{"compound": "orthorhombic Ta3W13", "space_group": "Amm2", "system": "at 5 GPa", "method": "r2SCAN", "atomic volume [Å³ per atom]": 16.0}
{"compound": "rhombohedral Na3Y3ZrS8", "space_group": "R-3m", "method": "r2SCAN", "distance between the nearest zirconium and sulfur atoms [Å]": 2.60, "distance between the nearest yttrium and sulfur atoms [Å]": 2.73, "distance between the nearest sodium and sulfur atoms [Å]": 2.90}
{"compound": "cubic Ba2GaNbO6", "space_group": "Fm-3m", "system": "vanadium-for-niobium substitution", "method": "r²SCAN with HSE06 band edges", "remark": "further charges may be stable", "unpaired electron number in the q = +2 state": 0.00, "unpaired electron number in the q = 0 state": 0.00, "unpaired electron number in the q = -1 state": 1, "unpaired electron number in the q = -2 state": 2, "unpaired electron number in the q = -3 state": 3}
{"compound": "KNaMoF6", "space_group": "P-31c", "method": "r²SCAN+U", "absolute difference between majority- and minority-spin VBM energies [eV]": 3.08, "opposite-spin CBM relative to the overall CBM [eV]": 1.07}
{"compound": "NiB4O7", "space_group": "Cmcm", "system": "(110) surface, ending in BO over 3 O, from the bulk band edges", "method": "r²SCAN+U", "VBM depth below vacuum [eV]": 7.46}
{"compound": "Mo3VS6Se2", "space_group": "P-6m2", "method": "HSE06", "computed widest band gap in the vicinity of the Fermi level [eV]": 0.815, "computed E_LUMO − E_HOMO [eV]": 0.815, "maximum local spin moment [μ_B]": 1.189}
{"compound": "monoclinic ScV(PO4)2", "space_group": "C2/m", "system": "at 600 K", "method": "r²SCAN+U", "cubic force at classical thermal amplitudes (% of harmonic)": 19, "percent of heat-carrying phonon scattering due to four-phonon processes": 8, "percentage contribution of tunneling to thermal conductivity": 9}
{"compound": "Ge3O4", "space_group": "P42/mbc", "system": "Ge vacancy, site 8h at 0.15 0.17 0, in the growth that favours it most", "method": "r²SCAN with HSE06 band edges", "remark": "further charges may be stable", "defect formation energy ΔHD,q (q = -2, EF = EV) [eV]": 3.95}
{"compound": "monoclinic Pb2BrF3", "space_group": "C2/m", "method": "r2SCAN", "atomic volume [Å³ per atom]": 20.5}
{"compound": "orthorhombic Ba(BrO3)2", "space_group": "Fdd2", "method": "r2SCAN", "theoretical density [g/cc]": 4.00, "ΔE vs. competing phases [meV per atom]": 131, "cohesion energy [eV/atom]": 3.15}
{"compound": "tetragonal KDyF4", "space_group": "P4/mmm", "method": "Boltzmann equation in r²SCAN", "relative coherence contribution to the lattice thermal conductivity at room temperature (BTE, r2SCAN) [%]": 5.00, "max-to-min anisotropy ratio of the phonon thermal conductivity at room temperature from r²SCAN BTE calculations": 2.22, "smallest principal value of the lattice thermal conductivity tensor at room temperature from the Boltzmann transport equation with r²SCAN [W m⁻¹ K⁻¹]": 2.92, "mode-averaged phonon linewidth normalized by frequency at room temperature with the r2SCAN meta-GGA [%]": 3.8, "Tr(κL)/3 (r2SCAN, T = 300 K) [W m⁻¹ K⁻¹]": 5.3}
{"compound": "tetragonal TaW2N3", "space_group": "P4/mmm", "method": "r2SCAN", "enthalpy of formation [eV/atom]": -0.64}
{"compound": "tetragonal ordered AgGa0.5Al0.5Te2", "space_group": "I-4", "system": "vacancy on the silver sublattice, site 2c at 0 0.5 0.25", "method": "r²SCAN+rVV10 with HSE06 band edges", "transition level ε(0/-) measured from the VBM [eV]": 0.05, "transition level ε(0/-) measured down from the CBM [eV]": 1.59}
{"compound": "Ta2V3Mo", "space_group": "R-3m", "method": "r2SCAN", "real part of the relative permittivity at 633 nm": 5.9, "ε2 at 633 nm": 39}
{"compound": "orthorhombic BaCa3Ni", "space_group": "Pmn21", "method": "r²SCAN+rVV10", "computed VBM–CBM gap [eV]": 0.00}
{"compound": "tetragonal NbPt5Zn4", "space_group": "P4/mmm", "method": "r2SCAN", "imaginary dielectric function ε2 (interband only) at 3 eV": 11, "imaginary dielectric function ε2 (interband only) at 5 eV": 8.1}
{"compound": "Ca3Mn2O5", "space_group": "Immm", "method": "PBEsol", "enthalpy of formation [eV/atom]": -2.41}
{"compound": "triclinic RbZnBP2O8", "space_group": "P-1", "method": "r2SCAN", "ω_max [1/cm]": 1233, "maximum longitudinal phonon frequency at the Gamma point [1/cm]": 1233, "mean vibrational frequency [1/cm]": 520, "Debye temperature from the mean lattice vibrational frequency [K]": 998, "width of the largest phonon bandgap [1/cm]": 134, "zero-point vibrational energy [meV per atom]": 96.7}
{"compound": "monoclinic Zn2Ge3O8", "space_group": "C2/m", "method": "r2SCAN", "ω_max [1/cm]": 789, "mean vibrational frequency [1/cm]": 403, "Debye temperature from the mean lattice vibrational frequency [K]": 772, "width of the largest phonon bandgap [1/cm]": 9, "zero-point vibrational energy [meV per atom]": 74.9, "heat capacity per unit mass at constant volume and 298 K [J/g·K]": 0.490}
{"compound": "monoclinic CaLaMgNbO6", "space_group": "Cm", "method": "r2SCAN", "elastic modulus c44 [GPa]": 68.3, "elastic modulus c55 [GPa]": 84.0, "elastic modulus c66 [GPa]": 73.4, "elastic modulus c15 [GPa]": -19.8, "elastic modulus c25 [GPa]": -7.1, "elastic modulus c35 [GPa]": -19.0}
{"compound": "t-LiFeO2", "space_group": "Pna21", "system": "at 600 K", "method": "r²SCAN+U", "phonon frequency at 50% of cumulative κ_lat (grain size 100 nm) [1/cm]": 90, "phonon frequency at 90% of cumulative κ_lat (grain size 100 nm) [1/cm]": 200}
{"compound": "Rb2PdS2", "space_group": "Immm", "system": "+0.5% uniaxial strain along [100]", "method": "r2SCAN", "lowest optical phonon frequency at Γ (imaginary shown as negative) [1/cm]": 58.36, "mean electronic dielectric constant ε∞": 5.114, "static refractive index n(0) averaged over directions": 2.261}
{"compound": "tetragonal ordered CaMg0.5Zn1.5In2", "space_group": "P-4m2", "method": "r2SCAN", "real part of the relative permittivity at 633 nm": -5.4, "ε2 at 633 nm": 24}
{"compound": "rhombohedral Mn7Co", "space_group": "R-3m", "method": "PBEsol", "magnetic moment per atom [μ_B/atom]": 1.16}